First-principles data

When tetragonal MgBeGe₂As₄ (space group I4̄, No. 82) is calculated with PBEsol, the density is 4.507 g cm⁻³, the ⟨dNN⟩ is 2.355 angstrom, the unit cell dimension a is 5.616 angstrom, the c lattice constant is 11.17 angstrom and the mean nearest-neighbour (NN) distance of arsenic for a coordination number of 4 is 2.431 angstrom.

When La2AgCuO2Te2 (space group P-4m2) is calculated with r2SCAN shifted to the HSE06 gap, the real part of the refractive index at 589 nm with the electric field perpendicular to c is 2.93 and the n (E ∥ c, λ = 589 nm) is 2.92.

We ran r2SCAN + SOC on monoclinic Cu₂ZnSiSe₃S (space group Cm, No. 8) (remark: The undoped crystal's own electrons and holes change the coefficient by 10 μV/K or more up to 10¹⁸ per cm³ at 900 K, and the second set's often at heavier doping and lower temperature too. Those values hang on the gap, and on giving electrons and holes the same relaxation time. r2SCAN usually makes a gap too narrow. HSE06 gives these bands a gap of 1.75 eV) and found that its Seebeck coefficient S of the undoped material at 600 K is -564 uV/K and its Seebeck coefficient S of the undoped material at 900 K is -386 uV/K.

We ran r²SCAN on orthorhombic Tb₃OsO₇ (space group Cmcm, No. 63) and found that its elastic constant C44 is 75.8 GPa, its elastic constant C55 is 105 GPa and its elastic constant C66 is 92.1 GPa.

When orthorhombic VCrPt₄ (space group Pmmm, No. 47) (-3% uniaxial deformation along [010]) is calculated with r²SCAN (remark: doubtful), the mean density of states in a window of roughly ±0.2 eV centred on EF is 0.753 states/eV per atom, the spin polarization near EF is 22.75 %, the highest spin moment of any atom is 2.794 μ_B, the E_strained − E_unstrained is 6.619 meV per atom and the tension-positive uniaxial stress is -4.636 GPa.

When rhombohedral Sc₃WFe₈ (space group R3m, No. 160) is calculated with r²SCAN, the ωp is 2.50 eV, the root-mean-square Fermi velocity is 2.44 ×10⁵ m/s, the product of electrical resistivity ρ and carrier mean free path λ is 21.1 ×10⁻¹⁶ Ω m², the ħω_p,min is 2.17 eV, the maximum plasma frequency is 2.65 eV and the electrical resistivity times electron mean free path (ρ·λ) for transport along the best axis is 19.1 ×10⁻¹⁶ Ω m².

We ran HSE06+D3(BJ) on monoclinic ThSe₂Cl₂ (space group C2/m, No. 12) (ε_biax = +3% in the (001) plane, all other strains zero) and found that its theoretical band gap Eg is 1.86 eV.

We ran r²SCAN on Zr6AuZn5 (space group Immm) and found that its shear modulus is 38.3 GPa, its Young's modulus is 104 GPa, its ν is 0.35, its density is 7.93 g cm⁻³, its bulk modulus B is 118 GPa and its AU is 1.9.